DFT results

Sn$_{2}$ScNaCl$_{8}$ (space group No. 10) was studied in r2SCAN+rVV10, where its unit cell volume equals 326.6 Å³, its number of formula units Z equals 1 and its volume per atom equals 27.22 Å³.
Zn$_{3}$S$_{2}$Se (space group No. 71) was studied in HSE06, where its unit cell volume equals 206.8 Å³, its number of formula units Z equals 2 and its volume per atom equals 17.23 Å³.